{"compound": "lithium thiophosphate", "space_group": "Pmn21", "system": "free holes", "method": "r²SCAN with spin–orbit coupling", "highest power factor over relaxation time (300 K) [×10¹⁰ W/(m K² s)]": 8.7, "highest power factor over relaxation time (600 K) [×10¹⁰ W/(m K² s)]": 17, "highest power factor over relaxation time (900 K) [×10¹⁰ W/(m K² s)]": 21}
{"compound": "L-Mg2NF", "system": "electron transport", "method": "HSE06 with spin–orbit coupling", "highest power factor over relaxation time (300 K) [×10¹⁰ W/(m K² s)]": 2.3, "highest power factor over relaxation time (600 K) [×10¹⁰ W/(m K² s)]": 6.4, "highest power factor over relaxation time (900 K) [×10¹⁰ W/(m K² s)]": 11}
{"compound": "BaAs2 (barium arsenide)", "space_group": "Pc", "system": "free holes", "method": "HSE06 with spin–orbit coupling", "highest power factor over relaxation time (300 K) [×10¹⁰ W/(m K² s)]": 13, "highest power factor over relaxation time (600 K) [×10¹⁰ W/(m K² s)]": 23, "highest power factor over relaxation time (900 K) [×10¹⁰ W/(m K² s)]": 30}
{"compound": "BaP10", "space_group": "Cmc21", "system": "holes", "method": "r²SCAN with spin–orbit coupling", "highest power factor over relaxation time (300 K) [×10¹⁰ W/(m K² s)]": 9.1, "highest power factor over relaxation time (600 K) [×10¹⁰ W/(m K² s)]": 17, "highest power factor over relaxation time (900 K) [×10¹⁰ W/(m K² s)]": 22}
{"compound": "pyrite-type zinc diselenide", "space_group": "Pa-3", "system": "free holes", "method": "r²SCAN with spin–orbit coupling", "remark": "The undoped crystal's own electrons and holes change the coefficient by 10 μV/K or more up to 10¹⁸ per cm³ at 900 K, and the second set's often at heavier doping and lower temperature too. Those values hang on the gap, and on giving electrons and holes the same relaxation time. r2SCAN usually makes a gap too narrow. HSE06 gives these bands a gap of 1.64 eV", "highest power factor over relaxation time (300 K) [×10¹⁰ W/(m K² s)]": 16, "highest power factor over relaxation time (600 K) [×10¹⁰ W/(m K² s)]": 41, "highest power factor over relaxation time (900 K) [×10¹⁰ W/(m K² s)]": 67}
{"compound": "monoammine yttrium borohydride", "space_group": "Cmc21", "system": "free holes", "method": "r²SCAN with spin–orbit coupling", "highest power factor over relaxation time (300 K) [×10¹⁰ W/(m K² s)]": 12, "highest power factor over relaxation time (900 K) [×10¹⁰ W/(m K² s)]": 27}
{"compound": "RhSbS", "space_group": "P213", "system": "holes", "method": "HSE06 with spin–orbit coupling", "highest power factor over relaxation time (300 K) [×10¹⁰ W/(m K² s)]": 20, "highest power factor over relaxation time (600 K) [×10¹⁰ W/(m K² s)]": 54, "highest power factor over relaxation time (900 K) [×10¹⁰ W/(m K² s)]": 79}
{"compound": "MgSnP2", "space_group": "I-42d", "system": "electrons", "method": "r²SCAN with spin–orbit coupling", "highest power factor over relaxation time (300 K) [×10¹⁰ W/(m K² s)]": 23, "highest power factor over relaxation time (600 K) [×10¹⁰ W/(m K² s)]": 68, "highest power factor over relaxation time (900 K) [×10¹⁰ W/(m K² s)]": 100}
{"compound": "BaAg2GeSe2S2", "space_group": "C2", "system": "holes", "method": "HSE06 with spin–orbit coupling", "highest power factor over relaxation time (300 K) [×10¹⁰ W/(m K² s)]": 2.8, "highest power factor over relaxation time (600 K) [×10¹⁰ W/(m K² s)]": 7.7, "highest power factor over relaxation time (900 K) [×10¹⁰ W/(m K² s)]": 14}
{"compound": "lithium nitride hydride", "space_group": "I41/a", "system": "electron transport", "method": "HSE06 with spin–orbit coupling", "highest power factor over relaxation time (300 K) [×10¹⁰ W/(m K² s)]": 19, "highest power factor over relaxation time (600 K) [×10¹⁰ W/(m K² s)]": 42, "highest power factor over relaxation time (900 K) [×10¹⁰ W/(m K² s)]": 67}
{"compound": "Sr5Te4Se", "space_group": "I4/mmm", "system": "electron transport", "method": "r²SCAN with spin–orbit coupling", "highest power factor over relaxation time (300 K) [×10¹⁰ W/(m K² s)]": 9.8, "highest power factor over relaxation time (600 K) [×10¹⁰ W/(m K² s)]": 26, "highest power factor over relaxation time (900 K) [×10¹⁰ W/(m K² s)]": 48}
{"compound": "lithium hexafluoroaurate", "space_group": "R-3", "system": "free holes", "method": "r²SCAN with spin–orbit coupling", "remark": "The holes are so heavy that they may hop rather than move in bands, which the calculation assumes", "highest power factor over relaxation time (300 K) [×10¹⁰ W/(m K² s)]": 14, "highest power factor over relaxation time (600 K) [×10¹⁰ W/(m K² s)]": 13, "highest power factor over relaxation time (900 K) [×10¹⁰ W/(m K² s)]": 11}
{"compound": "Ag3SeO3F3", "space_group": "R3", "system": "electron transport", "method": "r²SCAN with spin–orbit coupling", "remark": "The undoped crystal's own electrons and holes change the coefficient by 10 μV/K or more up to 10¹⁹ per cm³ at 300 K, up to 10²⁰ at 600 K and up to 10²⁰ at 900 K, and the second set's often at heavier doping and lower temperature too. Those values hang on the overlap, and on giving electrons and holes the same relaxation time. r2SCAN can close a real gap. HSE06 gives these bands a gap of 0.95 eV", "highest power factor over relaxation time (300 K) [×10¹⁰ W/(m K² s)]": 1.5, "highest power factor over relaxation time (600 K) [×10¹⁰ W/(m K² s)]": 4.7, "highest power factor over relaxation time (900 K) [×10¹⁰ W/(m K² s)]": 9.0}
{"compound": "Bi2MgSe4", "space_group": "R-3m", "system": "holes", "method": "r²SCAN with spin–orbit coupling", "remark": "The undoped crystal's own electrons and holes change the coefficient by 10 μV/K or more up to 10¹⁸ per cm³ at 600 K and up to 10¹⁹ at 900 K, and the second set's often at heavier doping and lower temperature too. Those values, of which some even have their sign reversed, hang on the gap, and on giving electrons and holes the same relaxation time. r2SCAN usually makes a gap too narrow. HSE06 gives these bands a gap of 0.51 eV", "highest power factor over relaxation time (with a coefficient of at least 100 microvolt per K, 300 K) [×10¹⁰ W/(m K² s)]": 2.4, "highest power factor over relaxation time (with a coefficient of at least 100 microvolt per K, 600 K) [×10¹⁰ W/(m K² s)]": 6.7}
{"compound": "strontium orthostannate", "space_group": "P42/ncm", "system": "free holes", "method": "r²SCAN with spin–orbit coupling", "remark": "The holes are so heavy that they may hop rather than move in bands, which the calculation assumes", "highest power factor over relaxation time (300 K) [×10¹⁰ W/(m K² s)]": 11, "highest power factor over relaxation time (600 K) [×10¹⁰ W/(m K² s)]": 13}
{"compound": "BaAu2SiS4", "space_group": "I222", "system": "electrons", "method": "r²SCAN with spin–orbit coupling", "highest power factor over relaxation time (with a coefficient of at least 100 microvolt per K, 600 K) [×10¹⁰ W/(m K² s)]": 6.7, "highest power factor over relaxation time (with a coefficient of at least 100 microvolt per K, 900 K) [×10¹⁰ W/(m K² s)]": 14}
{"compound": "SrBiO3 (strontium bismuth oxide)", "space_group": "P21/c", "system": "electron transport", "method": "HSE06 with spin–orbit coupling", "highest power factor over relaxation time (with a coefficient of at least 100 microvolt per K, 300 K) [×10¹⁰ W/(m K² s)]": 2.6, "highest power factor over relaxation time (with a coefficient of at least 100 microvolt per K, 600 K) [×10¹⁰ W/(m K² s)]": 18}
{"compound": "FeRuP4", "space_group": "P2/m", "system": "holes", "method": "HSE06 with spin–orbit coupling", "highest power factor over relaxation time (with a coefficient of at least 100 microvolt per K, 300 K) [×10¹⁰ W/(m K² s)]": 12}
{"compound": "calcium molybdate", "space_group": "C2/m", "system": "electron transport", "method": "HSE06 with spin–orbit coupling", "highest power factor over relaxation time (300 K) [×10¹⁰ W/(m K² s)]": 5.5, "highest power factor over relaxation time (600 K) [×10¹⁰ W/(m K² s)]": 9.2, "highest power factor over relaxation time (900 K) [×10¹⁰ W/(m K² s)]": 10}
{"compound": "CuAu-ordered InAlAs2", "space_group": "P-4m2", "system": "holes", "method": "r²SCAN with spin–orbit coupling", "highest power factor over relaxation time (with a coefficient of at least 100 microvolt per K, 300 K) [×10¹⁰ W/(m K² s)]": 6.7, "highest power factor over relaxation time (with a coefficient of at least 100 microvolt per K, 600 K) [×10¹⁰ W/(m K² s)]": 28}
{"compound": "Ca2Bi2Se5 (calcium bismuth selenide)", "space_group": "P-3m1", "system": "free holes", "method": "HSE06 with spin–orbit coupling", "highest power factor over relaxation time (300 K) [×10¹⁰ W/(m K² s)]": 2.4, "highest power factor over relaxation time (600 K) [×10¹⁰ W/(m K² s)]": 4.8}
{"compound": "Sr2BiAlS5 (strontium bismuth aluminum sulfide)", "space_group": "Cmc21", "system": "electron transport", "method": "r²SCAN with spin–orbit coupling", "highest power factor over relaxation time (300 K) [×10¹⁰ W/(m K² s)]": 8.2, "highest power factor over relaxation time (600 K) [×10¹⁰ W/(m K² s)]": 16, "highest power factor over relaxation time (900 K) [×10¹⁰ W/(m K² s)]": 20}
{"compound": "BiAsTeSe2", "space_group": "R3m", "system": "electrons", "method": "HSE06 with spin–orbit coupling", "highest power factor over relaxation time (with a coefficient of at least 100 microvolt per K, 300 K) [×10¹⁰ W/(m K² s)]": 1.5, "highest power factor over relaxation time (with a coefficient of at least 100 microvolt per K, 600 K) [×10¹⁰ W/(m K² s)]": 9.2, "highest power factor over relaxation time (with a coefficient of at least 100 microvolt per K, 900 K) [×10¹⁰ W/(m K² s)]": 20}
{"compound": "BaSrTe4 (barium strontium telluride)", "space_group": "P4/nbm", "system": "electron transport", "method": "r²SCAN with spin–orbit coupling", "remark": "The undoped crystal's own electrons and holes change the coefficient by 10 μV/K or more up to 10¹⁸ per cm³ at 600 K and up to 10¹⁹ at 900 K, and the second set's often at heavier doping and lower temperature too. Those values hang on the gap, and on giving electrons and holes the same relaxation time. r2SCAN usually makes a gap too narrow. HSE06 gives these bands a gap of 0.94 eV", "highest power factor over relaxation time (300 K) [×10¹⁰ W/(m K² s)]": 36, "highest power factor over relaxation time (600 K) [×10¹⁰ W/(m K² s)]": 94, "highest power factor over relaxation time (900 K) [×10¹⁰ W/(m K² s)]": 130}
{"compound": "CoSi3P3", "space_group": "P21", "system": "free holes", "method": "r²SCAN with spin–orbit coupling", "remark": "The undoped crystal's own electrons and holes change the coefficient by 10 μV/K or more up to 10¹⁸ per cm³ at 900 K, and the second set's often at heavier doping and lower temperature too. Those values hang on the gap, and on giving electrons and holes the same relaxation time. r2SCAN usually makes a gap too narrow", "highest power factor over relaxation time (300 K) [×10¹⁰ W/(m K² s)]": 17, "highest power factor over relaxation time (600 K) [×10¹⁰ W/(m K² s)]": 22, "highest power factor over relaxation time (900 K) [×10¹⁰ W/(m K² s)]": 24}
{"compound": "Sr2Sn intermetallic", "space_group": "Pnma", "system": "free holes", "method": "r²SCAN with spin–orbit coupling", "remark": "The undoped crystal's own electrons and holes change the coefficient by 10 μV/K or more up to 10¹⁸ per cm³ at 600 K and up to 10¹⁹ at 900 K, and the second set's often at heavier doping and lower temperature too. Those values, of which some even have their sign reversed, hang on the gap, and on giving electrons and holes the same relaxation time. r2SCAN usually makes a gap too narrow. HSE06 gives these bands a gap of 0.57 eV", "highest power factor over relaxation time (300 K) [×10¹⁰ W/(m K² s)]": 4.9, "highest power factor over relaxation time (600 K) [×10¹⁰ W/(m K² s)]": 9.8, "highest power factor over relaxation time (900 K) [×10¹⁰ W/(m K² s)]": 14}
{"compound": "γ-molybdenum monocarbide", "system": "free holes", "method": "r²SCAN with spin–orbit coupling", "remark": "The undoped crystal's own electrons and holes change the coefficient by 10 μV/K or more up to 10²¹ per cm³ at 300 K, up to 10²¹ at 600 K and up to 10²¹ at 900 K, and the second set's often at heavier doping and lower temperature too. Those values hang on the overlap, and on giving electrons and holes the same relaxation time. r2SCAN can close a real gap. HSE06 gives these bands no gap", "highest power factor over relaxation time (300 K) [×10¹⁰ W/(m K² s)]": 1.4, "highest power factor over relaxation time (600 K) [×10¹⁰ W/(m K² s)]": 5.5, "highest power factor over relaxation time (900 K) [×10¹⁰ W/(m K² s)]": 13}
{"compound": "MgHg3Te4 (magnesium mercury telluride)", "space_group": "I-42m", "system": "free holes", "method": "HSE06 with spin–orbit coupling", "highest power factor over relaxation time (with a coefficient of at least 100 microvolt per K, 900 K) [×10¹⁰ W/(m K² s)]": 29}
{"compound": "AgCu2TaSe4 (silver copper tantalum selenide)", "space_group": "P-42m", "system": "electron transport", "method": "HSE06 with spin–orbit coupling", "highest power factor over relaxation time (300 K) [×10¹⁰ W/(m K² s)]": 12, "highest power factor over relaxation time (600 K) [×10¹⁰ W/(m K² s)]": 25, "highest power factor over relaxation time (900 K) [×10¹⁰ W/(m K² s)]": 33}
{"compound": "cubic Ba2BiTaO6", "space_group": "Fm-3m", "system": "electrons", "method": "HSE06 with spin–orbit coupling", "highest power factor over relaxation time (300 K) [×10¹⁰ W/(m K² s)]": 13, "highest power factor over relaxation time (600 K) [×10¹⁰ W/(m K² s)]": 37, "highest power factor over relaxation time (900 K) [×10¹⁰ W/(m K² s)]": 58}
{"compound": "GaAl2(PO4)3", "space_group": "C2", "system": "free holes", "method": "r²SCAN with spin–orbit coupling", "remark": "The holes are so heavy that they may hop rather than move in bands, which the calculation assumes", "highest power factor over relaxation time (600 K) [×10¹⁰ W/(m K² s)]": 9.2, "highest power factor over relaxation time (900 K) [×10¹⁰ W/(m K² s)]": 9.3}
{"compound": "antimony(III) telluride", "space_group": "C2/m", "system": "free holes", "method": "HSE06 with spin–orbit coupling", "highest power factor over relaxation time (300 K) [×10¹⁰ W/(m K² s)]": 9.3, "highest power factor over relaxation time (600 K) [×10¹⁰ W/(m K² s)]": 24, "highest power factor over relaxation time (900 K) [×10¹⁰ W/(m K² s)]": 37}